{"compound": "B2 rhodium aluminide (RhAl)", "method": "PET-OMAD-S (machine-learned potential)", "mean linear thermal expansion coefficient at 300 K [10⁻⁶/K]": 9.515, "mean Grüneisen parameter at 300 K": 1.919, "heat capacity at constant pressure at 300 K [J/(mol K)]": 45.40, "entropy at 298.15 K [J/(mol K)]": 50.68}
{"compound": "V3Mn2Ni", "space_group": "Cmcm", "system": "element: Ni", "method": "a learned potential, harmonic, on a structure that the potential relaxed and DFT didn't", "ratio of the lowest phonon gap's upper edge to its lower (1 if there is no gap) by a learned potential": 1, "zero-point energy by a learned potential [meV per atom]": 39.9, "vibrational entropy at 298 K by a learned potential [J/(mol K)]": 163.2, "mean frequency of Ni's vibrations by a learned potential [cm⁻¹]": 128, "root-mean-square displacement of Ni along one axis at 298 K by a learned potential [Å]": 0.111}